r2SCANh predicts that K3Na(NO3)4 [R-3] has a net moment of 0.00 μB/atom.
r2SCAN+D4 predicts that I$_2$S$_{14}$Se$_2$ [P$\bar{1}$] has a density of 2.63 g/cm³ and an energy above competing phases of 27 meV/atom.